Compound	Symmetry	Case	Functional	Result
Hf-Co-Sn compound Hf<sub>2</sub>CoSn	P2<sub>1</sub>/m	(100) slab, film 10.9 angstroms in thickness	PBEsol+DMFT	electronic heat capacity coefficient γ 8.424 mJ/(mol K²)
calcium copper gallium silicide CaCu<sub>2</sub>GaSi	Imm2	-	DFT (r2SCAN)	energy above hull 60 meV/atom; cohesive energy 3.81 eV/atom; states at Fermi level 0.35 per eV per atom; unenhanced Sommerfeld coefficient 4.10 mJ/(mol K²); density 5.23 g/cm³